Q: What does r2SCAN give for Ca5F2N4Ta (space group Amm2)?
A: The bulk/shear modulus ratio is 2.06, the v_l is 5.38 km s⁻¹, the shear wave velocity is 2.92 km s⁻¹, the average speed of sound is 3.26 km s⁻¹, the T_D is 384 K and the minimum lattice thermal conductivity is 0.98 W/m-K.

Q: What does r²SCAN+rVV10 give for Bi6Ca8Sr (space group R-3)?
A: The bulk/shear modulus ratio is 2.02, the v_l is 3.18 km s⁻¹, the shear wave velocity is 1.74 km s⁻¹, the average speed of sound is 1.94 km s⁻¹, the T_D is 175 K and the minimum lattice thermal conductivity is 0.34 W/m-K.

Q: What does r2SCAN give for Ga4PdRh3Y2 (space group P-4m2) (remark: metallic, and in good metals electrons carry most of the heat)?
A: The bulk/shear modulus ratio is 4.76, the v_l is 4.60 km s⁻¹, the shear wave velocity is 1.87 km s⁻¹, the average speed of sound is 2.11 km s⁻¹, the T_D is 241 K and the minimum lattice thermal conductivity is 0.68 W/m-K.

Task: estimate the r²SCAN+rVV10 result for C14H10Br2Cu2N4 (space group C2/c).
Answer: bulk/shear modulus ratio 1.88, v_l 3.08 km s⁻¹, shear wave velocity 1.72 km s⁻¹, average speed of sound 1.91 km s⁻¹, T_D 250 K and minimum lattice thermal conductivity 0.70 W/m-K

Task: estimate the r2SCAN result for FeIr2Zn (space group P4/mmm) (remark: metallic, and in good metals electrons carry most of the heat).
Answer: bulk/shear modulus ratio 2.30, v_l 5.01 km s⁻¹, shear wave velocity 2.63 km s⁻¹, average speed of sound 2.94 km s⁻¹, T_D 368 K and minimum lattice thermal conductivity 1.0 W/m-K

Task: estimate the r2SCAN result for Al4BaIr (space group Pmma) (remark: metallic, and in good metals electrons carry most of the heat).
Answer: bulk/shear modulus ratio 1.47, v_l 4.56 km s⁻¹, shear wave velocity 2.72 km s⁻¹, average speed of sound 3.02 km s⁻¹, T_D 322 K and minimum lattice thermal conductivity 0.72 W/m-K

Q: What does r²SCAN+rVV10 give for BaYAgTe3 (space group P21/m)?
A: The bulk/shear modulus ratio is 1.84, the v_l is 3.28 km s⁻¹, the shear wave velocity is 1.84 km s⁻¹, the average speed of sound is 2.05 km s⁻¹, the T_D is 190 K and the minimum lattice thermal conductivity is 0.37 W/m-K.

Task: estimate the r²SCAN+rVV10 result for Hg4CdSe5 (space group I-4m2).
Answer: bulk/shear modulus ratio 4.05, v_l 3.02 km s⁻¹, shear wave velocity 1.30 km s⁻¹, average speed of sound 1.47 km s⁻¹, T_D 143 K and minimum lattice thermal conductivity 0.33 W/m-K

Task: estimate the r2SCAN result for YTi4Rh5 (space group P4/mmm) (remark: metallic, and in good metals electrons carry most of the heat).
Answer: bulk/shear modulus ratio 4.32, v_l 5.21 km s⁻¹, shear wave velocity 2.19 km s⁻¹, average speed of sound 2.48 km s⁻¹, T_D 294 K and minimum lattice thermal conductivity 0.85 W/m-K

Q: What does r2SCAN give for AuCaSe3Y (space group P2_1/m)?
A: The bulk/shear modulus ratio is 2.35, the v_l is 3.58 km s⁻¹, the shear wave velocity is 1.86 km s⁻¹, the average speed of sound is 2.09 km s⁻¹, the T_D is 213 K and the minimum lattice thermal conductivity is 0.48 W/m-K.

Q: What does r2SCAN give for Ag2CuO4P (space group P1)?
A: The bulk/shear modulus ratio is 3.65, the v_l is 4.21 km s⁻¹, the shear wave velocity is 1.89 km s⁻¹, the average speed of sound is 2.13 km s⁻¹, the T_D is 271 K and the minimum lattice thermal conductivity is 0.81 W/m-K.

Task: estimate the r2SCAN result for Y4Co2Ga5 (space group P2/m) (remark: metallic, and in good metals electrons carry most of the heat).
Answer: bulk/shear modulus ratio 2.37, v_l 4.36 km s⁻¹, shear wave velocity 2.27 km s⁻¹, average speed of sound 2.54 km s⁻¹, T_D 277 K and minimum lattice thermal conductivity 0.67 W/m-K

Q: What does r2SCAN give for Al2Fe3Ge (space group P6_3/mmc) (remark: metallic, and in good metals electrons carry most of the heat)?
A: The bulk/shear modulus ratio is 1.90, the v_l is 6.26 km s⁻¹, the shear wave velocity is 3.48 km s⁻¹, the average speed of sound is 3.88 km s⁻¹, the T_D is 490 K and the minimum lattice thermal conductivity is 1.3 W/m-K.

Task: estimate the r2SCAN result for AuBi3Pd12 (space group P4/mmm) (remark: metallic, and in good metals electrons carry most of the heat).
Answer: bulk/shear modulus ratio 3.19, v_l 4.00 km s⁻¹, shear wave velocity 1.88 km s⁻¹, average speed of sound 2.12 km s⁻¹, T_D 246 K and minimum lattice thermal conductivity 0.66 W/m-K

Q: What does r2SCAN give for LiNbO3-type ZnSnO3 (space group R3c)?
A: The bulk/shear modulus ratio is 2.31, the v_l is 6.69 km s⁻¹, the shear wave velocity is 3.50 km s⁻¹, the average speed of sound is 3.92 km s⁻¹, the T_D is 521 K and the minimum lattice thermal conductivity is 1.5 W/m-K.

Task: estimate the r2SCAN result for ClHLi2O (space group Pnma).
Answer: bulk/shear modulus ratio 2.36, v_l 4.97 km s⁻¹, shear wave velocity 2.59 km s⁻¹, average speed of sound 2.89 km s⁻¹, T_D 352 K and minimum lattice thermal conductivity 0.94 W/m-K

Q: What does r2SCAN give for Co3Ir4Ru (space group P4/mmm) (remark: metallic, and in good metals electrons carry most of the heat)?
A: The bulk/shear modulus ratio is 1.69, the v_l is 5.51 km s⁻¹, the shear wave velocity is 3.17 km s⁻¹, the average speed of sound is 3.52 km s⁻¹, the T_D is 446 K and the minimum lattice thermal conductivity is 1.2 W/m-K.

Q: What does r2SCAN give for α-B6O?
A: The bulk/shear modulus ratio is 1.08, the v_l is 14.2 km s⁻¹, the shear wave velocity is 9.15 km s⁻¹, the average speed of sound is 10.0 km s⁻¹, the T_D is 1541 K and the minimum lattice thermal conductivity is 4.8 W/m-K.

Task: estimate the r2SCAN result for In3NiRu2Sc3 (space group P-62m) (remark: metallic, and in good metals electrons carry most of the heat).
Answer: bulk/shear modulus ratio 3.53, v_l 4.65 km s⁻¹, shear wave velocity 2.11 km s⁻¹, average speed of sound 2.38 km s⁻¹, T_D 269 K and minimum lattice thermal conductivity 0.71 W/m-K

Q: What does r2SCAN give for B6Sc2V (space group P6/mmm) (remark: metallic, and in good metals electrons carry most of the heat)?
A: The bulk/shear modulus ratio is 0.92, the v_l is 11.2 km s⁻¹, the shear wave velocity is 7.45 km s⁻¹, the average speed of sound is 8.14 km s⁻¹, the T_D is 1156 K and the minimum lattice thermal conductivity is 3.3 W/m-K.

Task: estimate the r²SCAN+rVV10 result for SeTeZr (space group P3m1).
Answer: bulk/shear modulus ratio 1.43, v_l 3.17 km s⁻¹, shear wave velocity 1.90 km s⁻¹, average speed of sound 2.11 km s⁻¹, T_D 205 K and minimum lattice thermal conductivity 0.42 W/m-K

Q: What does r²SCAN+rVV10 give for AlGaSSe (space group P3m1)?
A: The bulk/shear modulus ratio is 1.70, the v_l is 3.97 km s⁻¹, the shear wave velocity is 2.28 km s⁻¹, the average speed of sound is 2.53 km s⁻¹, the T_D is 264 K and the minimum lattice thermal conductivity is 0.58 W/m-K.

Task: estimate the r2SCAN result for AgIn5Zr4 (space group P4/mmm) (remark: metallic, and in good metals electrons carry most of the heat).
Answer: bulk/shear modulus ratio 2.13, v_l 4.41 km s⁻¹, shear wave velocity 2.37 km s⁻¹, average speed of sound 2.65 km s⁻¹, T_D 284 K and minimum lattice thermal conductivity 0.66 W/m-K

Task: estimate the r2SCAN result for AuGe2Ni (space group P-3m1) (remark: metallic, and in good metals electrons carry most of the heat).
Answer: bulk/shear modulus ratio 3.23, v_l 4.19 km s⁻¹, shear wave velocity 1.96 km s⁻¹, average speed of sound 2.21 km s⁻¹, T_D 260 K and minimum lattice thermal conductivity 0.71 W/m-K